DFT results

compound; symmetry; functional; magnetic moment [μB/formula unit]
CsAlAs2Se4S; P1; r2SCAN meta-GGA; 0.00